First-principles data

Crystal & Symmetry & Functional & Remark & K/μ & Speed of longitudinal sound waves [km/s] & Sound velocity vT (shear mode) [km/s] & Average sound velocity [km/s] & Debye characteristic temperature [K] & Minimum lattice contribution to the thermal conductivity [W m-1 K-1] \\
\hline
Ca2TiTaO6 & C2/m, #12 & r2SCAN+U & - & 2.24 & 7.05 & 3.73 & 4.16 & 542 & 1.5 \\
Ag2Zn(CO3)2 & R-3, #148 & DFT (r2SCAN) & - & 4.88 & 4.80 & 1.93 & 2.18 & 291 & 0.97 \\
SrMgAl2Sn & Imm2, #44 & DFT (r2SCAN) & metallic, and in good metals electrons carry most of the heat & 1.71 & 4.80 & 2.75 & 3.06 & 311 & 0.67 \\
Sr2YNi2AlO7 & Ima2, #46 & r2SCAN+U & - & 2.14 & 6.11 & 3.28 & 3.66 & 466 & 1.3 \\
Pd2BiSb & P-6m2, #187 & DFT (r2SCAN) & metallic, and in good metals electrons carry most of the heat & 3.75 & 3.72 & 1.65 & 1.86 & 199 & 0.50 \\
Hf2TiCu & P4/mmm, #123 & DFT (r2SCAN) & metallic, and in good metals electrons carry most of the heat & 2.37 & 4.21 & 2.19 & 2.45 & 277 & 0.69 \\
Nb2O3F3 & R-3m, #166 & DFT (r2SCAN) & metallic, and in good metals electrons carry most of the heat & 2.37 & 7.93 & 4.12 & 4.61 & 549 & 1.4 \\
CuMnO3 & P-1 & r2SCAN+U & - & 2.26 & 7.03 & 3.71 & 4.15 & 579 & 1.8 \\
Ba2ZnSbN & P21/m & r2SCAN+rVV10 & - & 1.79 & 3.75 & 2.13 & 2.36 & 231 & 0.48 \\
Ba2PtAuIn4 & Amm2, #38 & DFT (r2SCAN) & metallic, and in good metals electrons carry most of the heat & 2.25 & 3.00 & 1.59 & 1.77 & 174 & 0.37 \\
MgRuGa2 & P2_1/c, #14 & DFT (r2SCAN) & metallic, and in good metals electrons carry most of the heat & 2.23 & 5.01 & 2.65 & 2.97 & 347 & 0.89 \\
Co6GaAl5 & Cmmm, #65 & DFT (r2SCAN) & metallic, and in good metals electrons carry most of the heat & 1.36 & 7.18 & 4.37 & 4.83 & 639 & 1.7 \\